Computed values

Calculations on AlCrHf2 (P4/mmm, tetragonal) with r²SCAN yield a permittivity at 633 nm (ε1) of 15 and a permittivity at 633 nm (ε2) of 25.
With r²SCAN, we obtain for SnPd7Sb2Te2 (I4/mmm, tetragonal) a permittivity at 633 nm (ε1) of -15 and a permittivity at 633 nm (ε2) of 21.
With r²SCAN, we obtain for InPt2Y6 (Immm, orthorhombic) a permittivity at 633 nm (ε1) of -4.1 and a permittivity at 633 nm (ε2) of 16.
Calculations on Al7Ta (Fm-3m, cubic) with r²SCAN yield a permittivity at 633 nm (ε1) of -20 and a permittivity at 633 nm (ε2) of 21.
Calculations on Sr2Pt2Ge (Fdd2) with r²SCAN yield a permittivity at 633 nm (ε1) of -3.1 and a permittivity at 633 nm (ε2) of 13.
Calculations on CaY2GaO (P4/mmm) with r²SCAN yield a permittivity at 633 nm (ε1) of 0.07 and a permittivity at 633 nm (ε2) of 22.
With r²SCAN, we obtain for Mg5Y2 (Ibam, orthorhombic) a permittivity at 633 nm (ε1) of -11 and a permittivity at 633 nm (ε2) of 12.
With r²SCAN, we obtain for SnPd2Tb2 (P4/mbm, tetragonal) a permittivity at 633 nm (ε1) of 0.48 and a permittivity at 633 nm (ε2) of 16.